[r2SCAN] SrIn2Sn3 in C2/c: volume = 28.5 Å³ per atom
[r2SCAN] Bi4MgO8 in P-1: shear modulus = 43.0 GPa, Young's modulus = 111 GPa, Poisson ratio = 0.29, density = 8.29 g/cm³, hydrostatic bulk modulus = 78.1 GPa, universal anisotropy index = 0.95